Computed values

Ti2TaNb8 (C2/m) by DFT (r2SCAN) → unit cell volume 392.6 Å³, number of formula units Z 2
ordered AlP0.5Sb0.5 (R3m, no. 160) by DFT (r2SCAN) → cell volume V (hexagonal axes, 12 atoms) 297.0 Å³, volume per atom 24.75 Å³
samarium yttrium vanadium oxide SmY3V4O16 (C222, no. 21) by DFT (r2SCAN) → conventional cell volume (48 atoms) 647.5 Å³
Cu3S2Se (P-6m2, no. 187) by DFT (LDA) → volume of the conventional unit cell (Z = 2) 204.8 Å³
beryllium zinc chloride Be2ZnCl6 (C222, no. 21) by SevenNet-l3i5 (machine-learned potential) → unit cell volume 517.4 Å³, number of formula units Z 2
Pt-Ir compound PtIr (Pmmn, no. 59) by DFT (PBEsol) → volume of the conventional unit cell 58.15 Å³, number of formula units Z 2
Na6OTe2 (Fm-3m) by DFT (r2SCAN) → unit cell volume 892.1 Å³, number of atoms in the cell 36
potassium fluoride K35F39 (P2/m, no. 10) by DFT (r2SCAN) → volume of the conventional unit cell 1480 Å³, number of formula units Z 1
Ir-Pt-Ni-Ga compound IrPtNiGa (P4/nmm, no. 129) by HISS (remark: doubtful: it relaxed to a cell whose proportions differ from the given one's by over 8%) → volume of the conventional unit cell (Z = 2) 108.6 Å³, volume per atom 13.58 Å³
copper ruthenium oxide Cu6RuO8 (P-1, no. 2) by DFT (r2SCAN) → cell volume 167.6 Å³, number of formula units Z 1
EuSi(PO4)2 (P-3, no. 147) by DFT (r2SCAN) → volume of the unit cell 136.2 Å³, number of formula units Z 1, volume per atom 11.35 Å³
lead hafnium fluoride Pb2HfF8 (Pnma, no. 62) by DFT (r2SCAN) → conventional cell volume 606.3 Å³, number of formula units Z 4
Mn3(PO4)2 (P21/c) by r²SCAN+U → volume of the unit cell (26 atoms) 314.1 Å³, volume per atom 12.08 Å³
cesium gold sulfide CsAu3S2 (P-3m1, no. 164) by r²SCAN+rVV10 → conventional cell volume (Z = 1) 166.9 Å³
KAu2BN2 (I4/mmm, no. 139) by DFT (r2SCAN) → unit-cell volume 186.3 Å³, number of atoms in the cell 12, volume per atom 15.52 Å³
manganese monotelluride (MnTe) (Cmc21, no. 36) by DFT (PBEsol) → conventional cell volume (8 atoms) 231.9 Å³, volume per atom 28.99 Å³
Zn-Gd compound Zn2Gd (Fd-3m, no. 227) by DFT (PBEsol) → unit cell volume 443.5 Å³, number of formula units Z 8
lithium manganese scandium sulfide Li4MnSc3S8 (R-3m, no. 166) by DFT (r2SCAN) → volume of the unit cell (hexagonal axes) 840.5 Å³, number of formula units Z 3
potassium metaaluminate (KAlO2) (Fd-3m, no. 227) by DFT (PBEsol) → unit-cell volume (32 atoms) 520.0 Å³
Ti4SiP3 (P-6m2, no. 187) by DFT (PBEsol) → unit cell volume 122.2 Å³, number of formula units Z 1, volume per atom 15.27 Å³
Rb2TeCl3Br3 (R3m, no. 160) by DFT (PBEsol) → volume of the conventional unit cell (hexagonal axes, 27 atoms) 861.4 Å³
Li2SiTeS2 (Cmc21, no. 36) by DFT (r2SCAN) → conventional cell volume 546.0 Å³, number of formula units Z 4
Mg2NiIrAl (I4mm) by DFT (r2SCAN) → cell volume 149.8 Å³, number of formula units Z 2
HfMo2Se2Te4 (P3m1, no. 156) by rVV10 → cell volume 241.7 Å³, number of formula units Z 1
Ti2GeO6 (C2, no. 5) by MACE-MPA-0 (machine-learned potential) → unit cell volume (18 atoms) 327.2 Å³
calcium copper silicide Ca3Cu2Si2 (P-3m1, no. 164) by DFT (r2SCAN) → conventional cell volume 175.9 Å³, number of formula units Z 1, volume per atom 25.13 Å³
Mg3Hg2STe4 (Cm, no. 8) by DFT (r2SCAN) → conventional cell volume 644.0 Å³, number of formula units Z 2, volume per atom 32.20 Å³
MgFeSiO4 (Imm2) by DFT (PBEsol) → cell volume V 268.5 Å³, number of formula units Z 4
inverse spinel Mn2FeO4 (Imma, no. 74) by DFT (r2SCAN) → volume of the unit cell (28 atoms) 305.2 Å³
TaNiSi (F-43m) by vdW-DF3-opt1 → unit cell volume 178.4 Å³, number of atoms in the cell 12, volume per atom 14.87 Å³
Er-Co-Ga compound ErCoGa (Pnma, no. 62) by r²SCAN+rVV10 → conventional cell volume (12 atoms) 207.0 Å³, volume per atom 17.25 Å³
BSb (P63/mmc) by DFT (LDA) → volume of the conventional unit cell 88.65 Å³, number of formula units Z 2, volume per atom 22.16 Å³